{"formula": "Au(111) [Fm-3m]/KInTe2(100) [I4/mcm]", "xc": "r2SCAN+rVV10", "remark": "this method failed a lab check: work of separation", "work per unit area to separate the interface into two free surfaces [J/m2]": 0.607}
{"formula": "amorphous In46Ga37Sn17 oxide", "xc": "r2SCAN+rVV10", "remark": "a learned potential made the glass", "k_min(300 K) in the Cahill-Pohl model [W/m·K]": 0.92, "high-temperature limit of the Cahill-Pohl minimum thermal conductivity [W/m·K]": 1.0, "longitudinal acoustic velocity [km/s]": 4.93, "shear sound velocity [km/s]": 2.52}
{"formula": "Hf3C2Sb", "sg": "#194", "xc": "r²SCAN", "average volume per atom [A^3/atom]": 15.6}
{"formula": "hexagonal perovskite Ba3MgSb2O9", "xc": "DD-r2SCANH with spin-orbit coupling", "calculated energy gap [eV]": 6.23}
{"formula": "Rb3Fe2Se4", "sg": "#62", "xc": "r2SCAN+rVV10", "density-of-states mass of conduction electrons [m_0]": 5.4, "effective density of states at the conduction band edge at room temperature [cm^-3]": 3.2e+20, "energy separation to the next conduction band of the same spin [eV]": 0.00, "mh* [m_0]": 32, "mdh* [m_0]": 12, "Nv at room temperature [cm^-3]": 1e+21}
{"formula": "IrNiGe", "sg": "#129", "xc": "AM05", "density of states within about 0.2 eV of the Fermi energy [states/eV per atom]": 0.897}
{"formula": "ScAl6GaP8", "sg": "#156", "xc": "GGA-PBEsol", "remark": "without LO-TO splitting", "highest-frequency Γ mode without LO–TO splitting [cm^-1]": 467}
{"formula": "La6Ir3P", "sg": "P21/m", "xc": "r²SCAN", "maximum ρλ over the transport axes [×10⁻¹⁶ Ω m²]": 64.2}
{"formula": "InIrCl6", "sg": "C2", "xc": "r2SCAN+rVV10", "electric field gradient Vzz at In [×10²¹ V/m²]": 4.05, "asymmetry parameter of the electric field gradient at In": 0.20, "magnitude of the In quadrupole coupling constant [MHz]": 75.5, "highest NQR transition frequency for In [MHz]": 12.5}
{"formula": "Ba3MoO6", "sg": "#148", "case": "holes", "xc": "r2SCAN + SOC", "remark": "The holes are so heavy that they may hop rather than move in bands, which the calculation assumes", "peak τ-scaled power factor σS²/τ at room temperature [×10¹⁰ W/(m K² s)]": 9.0, "peak τ-scaled power factor σS²/τ at 600 K [×10¹⁰ W/(m K² s)]": 13, "peak τ-scaled power factor σS²/τ at 900 K [×10¹⁰ W/(m K² s)]": 15}
{"formula": "Ca2PbZrO6", "sg": "#146", "xc": "r2SCAN shifted to the HSE06 gap", "ordinary index no at 589 nm (E ⊥ c)": 2.12, "refractive index at 589 nm for light polarized along c": 2.07}
{"formula": "Ba2Zn3As2O2", "sg": "I4/mmm", "case": "(105) surface, ending in half a plane of O over Zn", "xc": "r²SCAN", "surface energy σ [J/m2]": 0.55}